Computed values

cubic Ag1 Lu1 Pd1 Sn1 (F-43m, No. 216)
functional: r²SCAN
net magnetic moment μ: 0.00 Bohr magnetons per atom

Er3Au3Sb4 (I-43d)
functional: HSE06
remark: 4f levels left out
calculated smallest direct gap: 1.15 eV

KBeNbO4 (P63)
functional: HSE06
calculated smallest direct gap: 6.15 eV

SrAg2Si2 (I4/mmm)
functional: r2SCAN with the coupling to phonons
γ (r2SCAN): 4.09 mJ/(mol K²)